First-principles data

Task: estimate the r²SCAN result for Zr2Au2InAl (Pm).
Answer: mean Bader effective charge QB of Zr 1.72 e, mean Bader effective charge QB of Au -2.43 e, mean Bader effective charge QB of In 0.08 e and mean Bader effective charge QB of Al 1.36 e

Q: What does r²SCAN give for ScTaAg (P4/nmm)?
A: The mean Bader effective charge QB of Sc is 1.47 e, the mean Bader effective charge QB of Ta is -0.55 e and the mean Bader effective charge QB of Ag is -0.92 e.